Calculated properties

Crystal, Space group, Theory, Atomic volume [Å^3/atom]
cubic CuGaPd₂, No. 225, DFT (r2SCAN), 14
cubic BiFeO₆Pb₂, No. 225, DFT (r2SCAN), 14